Computed values

## EuCu2 (Imma)
r2SCAN results
bulk modulus B: 61 GPa

## ordered Hf0.5Zr0.5SSe, substitutional P on the Se site (site 1 of 4) in a sheet, substitution level 1/12
HSE06 results
remark: doubtful: the k-mesh, or the interpolation on it, may be too coarse
electron work function: 6.23 eV

## rhombohedral Rb4MnF6 (R-3c)
r2SCAN+U results
⟨q_Bader⟩(Rb): 0.89 e
⟨q_Bader⟩(Mn): 1.61 e
⟨q_Bader⟩(F): -0.86 e

## orthorhombic HoAsSe (Pnma), for T = 600 K
r2SCAN results
median heat-carrier speed in the least thermally conductive direction: 1.6 km/s
median lifetime of heat-carrying phonons along the direction of lowest thermal conductivity: 5.9 ps

## Rb2NpPuSe4 (P2/m)
r2SCAN+rVV10 shifted to the HSE06 gap results
computed absorption threshold measured from the band-gap energy: 0.24 eV
E_onset (direct absorption, α = 10/μm): 2.06 eV
ideal solar cell efficiency η (thickness L = 0.5 μm, direct absorption): 23.9 %

## orthorhombic BaNi5Sn2 (Immm)
r2SCAN results
density of states at the Fermi level: 0.93 per eV per atom

## triclinic Sc11Nb3O24 (P1), native Nb interstitial
DD-RSH-CAM results
remark: further charges may be stable
transition level ε(4+/5+) measured from the VBM: 3.47 eV
transition level ε(4+/5+) measured down from the CBM: 2.34 eV
transition level ε(3+/4+) measured from the VBM: 3.83 eV
transition level ε(3+/4+) measured down from the CBM: 1.98 eV
transition level ε(2+/3+) measured from the VBM: 4.30 eV
transition level ε(2+/3+) measured down from the CBM: 1.52 eV

## rhombohedral ordered Rb0.5K0.5F (R-3m)
r2SCAN results
m_e* (DOS): 0.51 m_0
CB effective density of states at 300 K: 9.1e+18 cm⁻³
energy separation to the next conduction band: 2.33 eV
hole eff. mass: 7.2 m_0
density of states effective mass of holes: 41 m_0
effective DOS N_v (T = 300 K): 6.6e+21 cm⁻³